DFT results

formula; symmetry; functional; result
Fe3Al2Si4; Cmcm, orthorhombic; r2SCAN+D3; "unit cell volume 432.4 Å³; number of atoms in the cell 36"
Na3Ca3GaSb4; P63mc, hexagonal; r2SCAN+rVV10; unit cell volume (Z = 2) 650.3 Å³
AuCuSn2; R-3, rhombohedral; r2SCAN meta-GGA; unit cell volume (hexagonal axes, Z = 9) 749.3 Å³
Cs3LaBr6; C2/c, monoclinic; r2SCAN+rVV10; "unit cell volume (Z = 8) 3286 Å³; volume per atom 41.07 Å³"
Y2Os2Rh3B4; Fmmm; r2SCAN meta-GGA; unit cell volume (Z = 4) 602.8 Å³
ZrTiSi2; Pmn21; DFT (PBE); "unit cell volume 130.8 Å³; number of atoms in the cell 8"
TiNbN2; I41/amd, tetragonal; DFT (PBE); unit cell volume (16 atoms) 164.9 Å³
Ba3ZnN2O; P4/mmm, tetragonal; r2SCAN+SOC; "unit cell volume 154.6 Å³; number of formula units Z 1; volume per atom 22.09 Å³"